First-principles data

H(i) in SrLa2O4 in Fd-3m was studied in HSE06 hybrid DFT, where its E(1-/1+) - E_VBM equals 3.67 eV and its E_CBM - E(1-/1+) equals 1.48 eV.
Within r2SCAN meta-GGA, TaNbMnRu in P4mm is found to have a net magnetization of 0.00 μ_B/atom.
H(i) in Rb2NaAl6F21 in C2 (optimal growth conditions for forming the defect) was studied in r2SCAN with HSE06 band edges (remark: By its imaginary polar vibration the perfect crystal would distort at 0 K, and these numbers are for the undistorted form), where its formation energy with the Fermi level at midgap equals 1.29 eV.
BaCu2O3 in P43212 was studied in r2SCAN+U, where its maximum local moment m_max equals 0.61 μB, its magnetization equals 0.00 T and its energy gain of the FM state over the most stable alternative spin configuration equals -49 meV per magnetic atom.
Within r2SCAN meta-GGA, Nb4Mo10P7S14 in P321 is found to have a mean atomic volume of 18.2 Å³ per atom.
Mg2TiRh5B2 in P4/mbm was studied in r2SCAN meta-GGA, where its N(E_F) equals 0.23 per eV per atom.
ordered BaTe0.5Se0.5 in Pmmn was studied in HSE06 hybrid DFT, where its computed smallest valence-to-conduction band separation at the same k-point equals 2.41 eV, its bandgap calculated with spin–orbit coupling (SOC) equals 2.15 eV and its computed SOC-corrected minimum direct gap equals 2.17 eV.
CaLaPd5Si2 in P4/mmm was studied in r2SCAN meta-GGA, where its L* (CIELAB colour) equals 78, its a* (CIELAB colour) equals 2, its CIELAB b* (+ yellow, − blue) equals -3 and its metric chroma C*_ab equals 4.
Within r2SCAN meta-GGA, Y5Mg4Ru in P4/mmm is found to have an Y 4d electron count per atom (filled states) of 2.4, an occupied Y 4d band centre relative to E_F of -1.29 eV, a Ru 4d electron count per atom (filled states) of 7.5 and an occupied Ru 4d band centre relative to E_F of -1.76 eV.
tetragonal CsAuCl3 perovskite in I4/mmm was studied in HSE06 hybrid DFT, where its computed energy gap equals 0.98 eV.
YAu3Al3 in P21/m was studied in r2SCAN meta-GGA, where its bulk resistivity times mean free path along the axis where the product is largest equals 34.2 ×10⁻¹⁶ Ω m².
Y2VSbO8 in I-4m2 was studied in DFT (PBEsol), where its θ_D from elastic constants equals 443.5 K.
Within r2SCAN + spin-orbit coupling, Pt2Ge3 in Pnma (remark: The undoped crystal's own electrons and holes change the coefficient by 10 μV/K or more up to 10²¹ per cm³ at 300 K, up to 10²¹ at 600 K and up to 10²¹ at 900 K, and the second set's often at heavier doping and lower temperature too. Those values, of which some even have their sign reversed, hang on the overlap, and on giving electrons and holes the same relaxation time) is found to have a Seebeck coefficient S of the undoped material at 300 K of -3 μV/K, a Seebeck coefficient S of the undoped material at 600 K of -5 μV/K and a Seebeck coefficient S of the undoped material at 900 K of -5 μV/K.
Within r2SCAN+rVV10, Y4Bi2AsTe in P2/m is found to have an occupied As 4s band centre relative to E_F of -11.19 eV, an As 4p electron count per atom (filled states) of 4.0, an occupied As 4p band centre relative to E_F of -3.16 eV, a Te 5s electron count per atom (filled states) of 1.6, an occupied Te 5s band centre relative to E_F of -12.79 eV and a Te 5p electron count per atom (filled states) of 4.5.
Within r2SCAN+rVV10, CaMgSn2As4 in I-4 is found to have a density of 4.25 g/cc, an energy above the convex hull of competing phases of 117 meV/atom and an energy of cohesion of 3.36 eV atom⁻¹.
Within HSE06 hybrid DFT, the (001) facet of MnSnF4 in P-1 (outermost layer Sn, subsurface 2 F, from the bulk band edges) is found to have a CBM depth below vacuum of 1.99 eV.
NbMn4Al in F-43m was studied in r2SCAN meta-GGA, where its EFG tensor eigenvalue V_zz for Nb equals -2.43 ×10²¹ V/m², its electric field gradient asymmetry η at the niobium nucleus equals 0.00, its Nb NQCC (absolute value) equals 18.8 MHz, its highest zero-field quadrupole resonance frequency of the Nb nuclei equals 3.13 MHz, its EFG tensor eigenvalue V_zz for Mn equals -3.17 ×10²¹ V/m² and its electric field gradient asymmetry η at the manganese nucleus equals 0.84.
Within r2SCAN+rVV10 with HSE06 band edges, N(Te) in Ag2HgGeTe2S2 in C2 (optimal growth conditions for forming the defect) is found to have a defect formation energy at the valence band maximum (q = 0) of 3.54 eV and a defect formation energy at the valence band maximum (q = -1) of 3.62 eV.
Within r2SCAN meta-GGA, SmMn6Sn6 in P6/mmm is found to have an E_f of -0.20 eV atom⁻¹.
P-type conduction in ZnIn2TeSe3 in P1 was studied in r2SCAN + spin-orbit coupling, where its highest power factor normalised by the relaxation time at 300 K equals 5.6 ×10¹⁰ W/(m K² s), its highest power factor normalised by the relaxation time at 600 K equals 19 ×10¹⁰ W/(m K² s) and its highest power factor normalised by the relaxation time at 900 K equals 34 ×10¹⁰ W/(m K² s).
thallium vanadium sulfide in I-43m was studied in DFT (PBE), where its E_f equals -0.63 eV atom⁻¹.
Within DFT (PBEsol), ScHfN in P3m1 is found to have a net magnetization of 0.00 μ_B/atom.
Within harmonic phonons in HSE06 (as a correction to r2SCAN's), B-type lutetium(III) oxide is found to have a HSE06-calculated single-axis √⟨u²⟩ of O at T = 298 K of 0.079 angstrom and an average O phonon frequency (HSE06) of 417 cm⁻¹.
SrTaSbO6 in P-31c was studied in r2SCAN meta-GGA, where its mean atomic volume equals 14.5 Å³ per atom.